Simulation summary

tetragonal N2 Ra1 Ti1 [I-42d] was studied in HSE06, where its theoretical bandgap equals 2.67 eV.
tetragonal O7 Os1 Ra3 [P4/mbm] was studied in r²SCAN, where its energy above hull (E_hull) equals 9 meV atom⁻¹, its cohesive energy equals 5.09 eV/atom, its density equals 8.72 g/cm^3 and its formation energy E_f calculated with spin–orbit coupling (SOC) equals -2.149 eV/atom.
Within r²SCAN with HSE06 band edges, a hydrogen interstitial (H_i) in rhombohedral In6 O12 W1 [R-3] (remark: further charges may be stable) is found to have a number of singly occupied orbitals in the +1 charge state of 0.00 and a number of singly occupied orbitals in the 0 charge state of 1.
Ba2OTe(001) with an Al(100) overlayer was studied in r²SCAN+rVV10 (remark: this method failed a lab check: work of separation), where its W_sep equals 0.473 J/m^2.
Within r²SCAN, orthorhombic As1 Ca1 Li1 O4 [Cmcm] is found to have an E_form of -2.31 eV/atom.
Ba2Ag2CoO2Se2 [I4/mmm] was studied in r²SCAN, where its energy above hull (E_hull) equals 60 meV atom⁻¹, its cohesive energy equals 4.30 eV/atom and its density equals 6.80 g/cm^3.
trigonal ordered Cs1.5Li0.5CoBr4 [P-3m1] was studied in r²SCAN+U+rVV10, where its zz component of the Li electric-field-gradient tensor in its principal axis system equals 0.00 ×10²¹ V/m², its zz component of the Co electric-field-gradient tensor in its principal axis system equals 0.56 ×10²¹ V/m², its (V_xx − V_yy)/V_zz at the Co site equals 0.05, its magnitude of the Co quadrupole coupling constant equals 5.72 MHz and its highest NQR transition frequency for Co equals 1.23 MHz.
tetragonal Ge2 Ni2 Pr1 [I4/mmm] was studied in r²SCAN, where its ħω_p equals 4.71 eV, its root-mean-square Fermi velocity equals 4.72 ×10⁵ m/s, its ρλ equals 11.6 ×10⁻¹⁶ Ω m², its lowest free-carrier plasma energy equals 4.31 eV, its ħω_p (max) equals 5.43 eV and its resistivity × MFP along the best axis equals 9.89 ×10⁻¹⁶ Ω m².
Cu2MgV2O8 [P21/c] was studied in r²SCAN, where its conduction-band effective mass equals 25.00 mₑ.
Within rev-vdW-DF2, monoclinic ordered Rb0.25K0.5Na0.25Cl [P2/m] is found to have a hole effective mass (harmonic mean over directions) of 1.549 mₑ.
Rb3Eu(BO3)2 [Pnnm] was studied in r²SCAN, where its average Bader volume per Rb atom equals 24.6 Å3, its average Bader volume per Eu atom equals 15.4 Å3, its average Bader volume per B atom equals 1.8 Å3 and its average Bader volume per O atom equals 16.8 Å3.
Nb2AlC MAX phase [P63/mmc] was studied in SCAN, where its elastic stiffness c33 equals 307 GPa, its elastic stiffness c44 equals 146 GPa and its elastic stiffness c66 equals 112 GPa.